Calculated properties

DFT (PBEsol) gives MgGeN2 (space group No. 160) (remark: doubtful) a minimum first-shell coordination distance d_min of Ge of 1.759 angstrom and a distance from germanium to the furthest atom in its first coordination sphere of 1.759 angstrom.